Computed values

Calculations on p-type carriers in α-Bi₂Se₃ with HSE06 + spin-orbit coupling yield a thermopower at 900 K for a doping level of 1e+20 cm⁻³ of 260 μV K⁻¹ and a thermopower at 900 K for a doping level of 1e+21 cm⁻³ of 133 μV K⁻¹.
Calculations on electrons in LaScGe2O7 in C2 with HSE06 + spin-orbit coupling yield a thermopower at 900 K for a doping level of 1e+18 cm⁻³ of -544 μV K⁻¹, a thermopower at 900 K for a doping level of 1e+19 cm⁻³ of -347 μV K⁻¹ and a thermopower at 900 K for a doping level of 1e+20 cm⁻³ of -164 μV K⁻¹.